Within r2SCAN, Nb3Ir in Pm-3n is found to have a net magnetic moment μ of 0.00 μB per atom.
tetragonal FePd₂ in I4/mmm was studied in r2SCAN, where its ε″ (interband, 0.5 eV) equals 70, its ε″ (interband, 0.75 eV) equals 45, its ε″ (interband, 1 eV) equals 26, its ε″ (interband, 1.25 eV) equals 21, its ε″ (interband, 1.5 eV) equals 21 and its ε″ (interband, 2 eV) equals 22.
orthorhombic KVO₂(IO₃)₂·H₂O in P2₁2₁2₁ was studied in r2SCAN, where its I 5p electron count per atom (filled states) equals 2.2, its normalized first moment of the occupied I 5p projected density of states about the VBM equals -4.92 eV, its O 2p electron count per atom (filled states) equals 4.9 and its normalized first moment of the occupied O 2p projected density of states about the VBM equals -2.22 eV.
Within rVV10, an isolated sheet of hexagonal lead monoxide in P6₃mc (4 layers) is found to have a cleavage energy Ecl of 0.40 J m⁻².
monoclinic C₄H₁₀Cl₄NbS₂ in P2₁ was studied in r²SCAN+rVV10, where its normalized first moment of the occupied Cl 3p projected density of states about the VBM equals -3.73 eV.
YCu in Pm-3m was studied in r2SCAN, where its electron-phonon coupling strength equals 0.42, its percentage of the electron-phonon coupling constant λ from the three lowest branches equals 67 %, its superconducting transition temperature equals 0.29 K, its Tc (anisotropic) equals 0.33 K, its superconducting transition temperature from the McMillan formula equals 0.34 K and its critical temperature Tc estimated with the Allen–Dynes equation equals 0.34 K. As measured, YCu (Pm-3m) has a superconducting temperature of 0.33 K (B2 (CsCl type)).
orthorhombic GeB₄O₇ in Pmn2₁ was studied in r2SCAN, where its Fröhlich α (electrons) equals 2.46, its polaron binding energy for electrons equals 213 meV, its polaron mass for electrons equals 1.5 m0, its hole Fröhlich coupling constant equals 3.64, its polaron binding energy Ep (holes) equals 321 meV and its hole polaron effective mass equals 4.3 m0.
NbV4Pd5 in P4/mmm was studied in BEEF-vdW, where its D(E) averaged from about 0.2 eV below to about 0.2 eV above EF equals 1.081 states/eV per atom.
Within BLYP, Ag2B in Immm (at 4 GPa) is found to have a calculated VBM–CBM gap of 0.00 eV.
monoclinic Cs₂Er₂HfTe₆ in C2/m was studied in r²SCAN+rVV10 shifted to the HSE06 gap (remark: 4f levels left out), where its calculated excess of the optical onset over the energy gap equals 0.70 eV, its lowest photon energy with direct absorption coefficient α_dir ≥ 10 μm⁻¹ equals 2.32 eV, its coefficient of direct absorption for 589 nm light equals 0.74 per μm and its photovoltaic efficiency limit of a 0.5 μm film from direct optical transitions equals 12.7 %.
orthorhombic Tl₂TiO₃ in Pnma was studied in r2SCAN, where its bulk modulus B equals 25.3 GPa.
Within r²SCAN+U, rhombohedral CuNiF₆ in R-3 is found to have a magnetic polarization J of 0.13 T.
Within r2SCAN, Ca3Pt2P4 in C2/m is found to have a second-order elastic constant C44 of 52.4 GPa, a second-order elastic constant C55 of 71.0 GPa, a second-order elastic constant C66 of 44.9 GPa, a second-order elastic constant C15 of -21.5 GPa, a second-order elastic constant C25 of -25.7 GPa and a second-order elastic constant C35 of -33.0 GPa.
rhombohedral TiSnSe₂ in R-3m was studied in r2SCAN, where its atomic volume equals 24.2 Å^3/atom.
Within HSE06, triclinic C₁₀H₉ClO₃ in P-1 is found to have a calculated direct gap Eg^dir of 3.05 eV and a calculated band gap with SOC of 3.05 eV.
Within r²SCAN+U, LiAc2MoO6 in P21/c is found to have an average net Bader charge per Li atom of 0.91 e, an average net Bader charge per Ac atom of 2.29 e, an average net Bader charge per Mo atom of 2.58 e and an average net Bader charge per O atom of -1.34 e.